r2SCAN gives LiGdSi2 [Pnma] an energy above hull of 0.0 meV/atom, a cohesive energy of 4.34 eV/atom, a states at Fermi level of 0.29 per eV per atom, an unenhanced Sommerfeld coefficient of 2.72 mJ/(mol K²) and a density of 4.85 g/cm³.